DFT results

With EAM (force field), we obtain for tetragonal Ti-Pt-Al compound TiPt2Al5 [I4/mmm, No. 139] (+2.4% [100] uniaxial strain, lateral dimensions fixed) an energy relative to the unstrained cell of 5.052 meV/atom and a uniaxial stress, positive in tension of 4.055 GPa. With MACE-MPA-0 (machine-learned potential), we obtain for hexagonal FeGe (ε_[0001] = +1.5%, uniaxial) an energy relative to the unstrained cell of 2.324 meV/atom and a uniaxial stress, positive in tension of 3.431 GPa. Calculations on 27R-CSi (ε_[1-100] = +3%, uniaxial) with r2SCAN meta-GGA yield an energy relative to the unstrained cell of 14.01 meV/atom and a uniaxial stress, positive in tension of 14.34 GPa. Calculations on tetragonal zirconium oxide (ZrO2) [P42/nmc, No. 137] (sheared by +1.5% between the [100] and [001] axes) with rigid-ion Morse (force field) (remark: doubtful) yield an energy relative to the unstrained cell of 0.862 meV/atom and a shear stress of 1.659 GPa. With r2SCAN meta-GGA, we obtain for NaLaTi2O6 [P4/mmm] (+0.8% uniaxial strain along [110]) an energy relative to the unstrained cell of 0.561 meV/atom and a uniaxial stress, positive in tension of 2.131 GPa. With PET-MAD-S 1.6 (machine-learned potential), we obtain for ZnTe [F-43m] (+0.8% uniaxial strain along [111]) an energy relative to the unstrained cell of 0.492 meV/atom and a uniaxial stress, positive in tension of 0.657 GPa. With DFT (PBEsol), we obtain for monoclinic cadmium zirconium oxide (Cd2Zr3O8) [C2/m, No. 12] (ε_[001] = -0.8%, uniaxial) an energy relative to the unstrained cell of 0.499 meV/atom and a uniaxial stress, positive in tension of -1.394 GPa. Calculations on hexagonal diamond Si [P63/mmc, No. 194] (ε_biax = -0.75% in the (0001) plane) with PET-OMat-S (machine-learned potential) yield an energy relative to the unstrained cell of 1.650 meV/atom and a mean in-plane stress, positive in tension of -1.732 GPa. With N12, we obtain for orthorhombic Hg4SSe3 [Amm2, No. 38] (ε_[010] = -4.5%, uniaxial) an energy relative to the unstrained cell of 6.858 meV/atom and a uniaxial stress, positive in tension of -1.463 GPa. With HSE06 hybrid DFT, we obtain for triclinic strontium calcium antimonide (SrCaSb4) [P-1, No. 2] (ε_biax = +0.5% in the (001) plane) an energy relative to the unstrained cell of 0.364 meV/atom and a mean in-plane stress, positive in tension of 0.383 GPa. With r2SCAN meta-GGA, we obtain for stannite-type Cu2HgSe4Sn (ε_biax = +2% in the (001) plane) an energy relative to the unstrained cell of 3.405 meV/atom and a mean in-plane stress, positive in tension of 1.134 GPa. Calculations on Ti4CuAl [P4/mmm] (-1.5% biaxial strain in the (110) plane) with MACE-MPA-0 (machine-learned potential) yield an energy relative to the unstrained cell of 2.994 meV/atom and a mean in-plane stress, positive in tension of -2.089 GPa.